Calculated properties

Calculations on scheelite-type HfSiO4 [I41/a] (+2.4% biaxial strain in the (110) plane, other dimensions held) with PBEsol yield a lowest optical phonon at the zone centre (negative if imaginary) of 129.9 cm⁻¹, a mean electronic relative permittivity of 4.398 and a long-wavelength refractive index (mean over directions) of 2.097. Experiment gives unstrained HfSiO4 (phase not stated) an electronic permittivity of 3.8.
Calculations on In3As2 [R-3m] with PET-OMat-S (machine-learned potential) yield a lowest optical phonon at the zone centre (negative if imaginary) of 36.12 cm⁻¹.
Calculations on CdAs2PbO6 [R3] with r2SCAN yield a lowest optical phonon at the zone centre (negative if imaginary) of 58.12 cm⁻¹, a mean electronic relative permittivity of 4.188 and a long-wavelength refractive index (mean over directions) of 2.046.
With PBEsol, we obtain for Al4PAs3 [Amm2] (at 4 GPa) a lowest optical phonon at the zone centre (negative if imaginary) of 63.87 cm⁻¹, a mean lattice thermal conductivity at 300 K of 41.15 W/(m K) and a mean lattice thermal conductivity at 300 K with a single isotope of each element of 41.15 W/(m K).
With r2SCAN, we obtain for BaPbF6 (barium hexafluoroplumbate) [R-3m] (on the lattice of BaMoF6) a lowest optical phonon at the zone centre (negative if imaginary) of -88.59 cm⁻¹.
Calculations on W7Mo2 [P-3m1] with MACE-MPA-0 (machine-learned potential) yield a lowest optical phonon at the zone centre (negative if imaginary) of 108.7 cm⁻¹.
With PBEsol, we obtain for V2Pd [P4/nmm] (at 6 GPa) a lowest optical phonon at the zone centre (negative if imaginary) of 95.45 cm⁻¹.
Calculations on CaO2 (calcium peroxide) [Cmcm] (-3% biaxial strain in the (001) plane) with PBEsol yield a lowest optical phonon at the zone centre (negative if imaginary) of -61.59 cm⁻¹.
Calculations on AlCuMg2Se4 [I-42m] (-3% biaxial strain in the (100) plane) with r2SCAN yield a lowest optical phonon at the zone centre (negative if imaginary) of 62.90 cm⁻¹.
Calculations on Mo4WNb3 [P4/mmm] with PBEsol yield a lowest optical phonon at the zone centre (negative if imaginary) of 64.76 cm⁻¹.
Calculations on Ga2Zn6Ca3Sr [R3m] with PET-OMat-S (machine-learned potential) yield a lowest optical phonon at the zone centre (negative if imaginary) of 49.31 cm⁻¹.
With r2SCAN, we obtain for CsICl6 [R-3m] a lowest optical phonon at the zone centre (negative if imaginary) of -27.20 cm⁻¹, a mean electronic relative permittivity of 3.550, a long-wavelength refractive index (mean over directions) of 1.884 and a birefringence (extraordinary less ordinary index) of 0.112.